First-principles data

crystal	symmetry	system	method	remark	result
Na3VO3S	No. 161	-	r2SCAN meta-GGA	-	elastic shear modulus 18.2 GPa; Young modulus 47.4 GPa; Poisson ratio 0.30; density ρ 2.61 g/cm^3; bulk modulus of elasticity 39.6 GPa; elastic anisotropy index Aᵁ 0.63
In2SnTeO8	No. 65	-	r2SCAN shifted to the HSE06 gap	-	n_∞ 1.96; high-frequency dielectric constant 3.83; 589 nm refractive index 2.01; Δn(λ → ∞) 0.099; double refraction for 589 nm light 0.091; absorption threshold for vertical transitions at α = 1 μm⁻¹ 3.17 eV
CaLaPt10Sb2	No. 148	-	r2SCAN meta-GGA	-	La 5d electron count per atom (filled states) 2.1; normalized first moment of the occupied La 5d projected density of states about E_F -3.42 eV; La 4f electron count per atom (filled states) 0.2; normalized first moment of the occupied La 4f projected density of states about E_F -2.12 eV; Pt 5d electron count per atom (filled states) 9.0; normalized first moment of the occupied Pt 5d projected density of states about E_F -3.22 eV
CaMnCl6	No. 5	2D sheet, 1 layer	r2SCAN+rVV10	-	cleavage energy E_cl 0.17 J/m2
In2S2Se	No. 166	2D sheet, 1 layer	GGA-PBEsol	-	VBM depth below vacuum 6.46 eV
Ca2Fe2Ge2C	No. 12	-	r2SCAN meta-GGA	-	elastic shear modulus 53.2 GPa; Young modulus 129 GPa; Poisson ratio 0.21; density ρ 4.83 g/cm^3; bulk modulus of elasticity 74.3 GPa; elastic anisotropy index Aᵁ 0.28
Ba2MgAg2	No. 12	-	r2SCAN meta-GGA	-	reflectance at 450 nm 53 %; reflectance at 550 nm 61 %; reflectance at 633 nm 66 %; reflectance at 650 nm 67 %
BaPtCuGa	No. 160	-	r2SCAN meta-GGA	-	reflectance at 450 nm 46 %; reflectance at 550 nm 50 %; reflectance at 633 nm 57 %; reflectance at 650 nm 58 %
BaAg	No. 63	-	r2SCAN meta-GGA	-	average QTAIM charge of Ba 1.11 e; average QTAIM charge of Ag -1.11 e
Mg5Y	No. 65	+3.6% shear strain between [001] and [100]	DFT-LDA	-	D(E) averaged from about 0.2 eV below to about 0.2 eV above E_F 0.622 states/eV per atom; strain energy E_s 3.360 meV/atom; τ_shear 1.289 GPa
LaGeS3	No. 14	(010) face, a half-occupied layer of S termination above a half-occupied layer of S, La, Ge, S, S, Ge, La and 2 S, from the bulk band edges	r2SCAN meta-GGA	-	surface electron affinity 3.87 eV
Ag6Ga8Sn	No. 148	-	r2SCAN meta-GGA	-	reflectance at 450 nm 78 %; reflectance at 550 nm 80 %; reflectance at 633 nm 81 %; reflectance at 650 nm 81 %
Sc3CoCu	No. 69	-	r2SCAN meta-GGA	-	scandium 3d density of states at the Fermi energy per eV per scandium atom 0.68; cobalt 3d density of states at the Fermi energy per eV per cobalt atom 0.29; copper 3d density of states at the Fermi energy per eV per copper atom 0.098
MgTiIrGa	No. 216	-	r2SCAN meta-GGA	-	unscreened free-carrier plasma energy ħω_p 2.27 eV; lowest plasmon frequency 15.36 eV; quasi-static Q_LSPR (−ε_1/ε_2) at 633 nm 0.29; opaque-surface solar absorptance α_sol 43 %; VLT (10 nm film) 28 %; average interband ε₂ between 800 and 2500 nm 32
ErNi4Au	No. 216	(110) face, a half-occupied layer of Ni termination above ErNi2Au	r2SCAN meta-GGA	-	directionally averaged tensile surface stress 1.7 N/m
Sc2HfZrN4	No. 10	-	r2SCAN meta-GGA	-	Sc 3d electron count per atom (filled states) 1.5; normalized first moment of the occupied Sc 3d projected density of states about E_F -4.06 eV; Hf 5d electron count per atom (filled states) 2.2; normalized first moment of the occupied Hf 5d projected density of states about E_F -4.76 eV; Zr 4d electron count per atom (filled states) 2.3; normalized first moment of the occupied Zr 4d projected density of states about E_F -4.48 eV
SrSmCuTe3	Cmcm	-	r2SCAN+rVV10	-	m_e* 0.54 mₑ
AuICl2	No. 62	-	r2SCAN+rVV10	-	d_NN(Au–Cl) 2.30 Å; d_NN(Au–I) 2.67 Å
Ti3CuN	No. 63	-	r2SCAN meta-GGA	metallic, and in good metals electrons carry most of the heat	bulk modulus divided by modulus of rigidity 1.85; longitudinal sound velocity v_L 7.31 km s⁻¹; transverse sound velocity 4.10 km s⁻¹; average acoustic velocity 4.56 km s⁻¹; Θ_D 577 K; κ_min 1.6 W/(m K)
CoPN2	No. 43	-	r2SCAN meta-GGA	-	net magnetization 0.50 μB per atom
AlSnIrO6	No. 163	-	r2SCAN meta-GGA	-	average on-site plus induced spin moment μ_s per Ir 1.84 μ_B
VCr3	No. 63	(001) face, 4.0 Å film	GGA-PBEsol	-	D(E) averaged from about 0.2 eV below to about 0.2 eV above E_F 1.393 states/eV per atom
Li2CdSb	No. 225	(110) face, 7.1 Å film	r2SCAN meta-GGA	-	computed bandgap 0.00 eV
Pd7AlGe2	I4/mmm	(100) surface, 6.0 Å film	PET-MAD-S 1.6 (machine-learned potential)	-	E_surf 1.46 J/m2